r²SCAN predicts that orthorhombic Ni2Ir (#63) has a conventional cell volume (12 atoms) of 142.9 Å³ and a volume per atom of 11.91 Å³.

r²SCAN+U predicts that tetragonal Cs2MgMnF6 (#123) has a cell volume of 154.6 Å³ and a number of atoms in the cell of 10.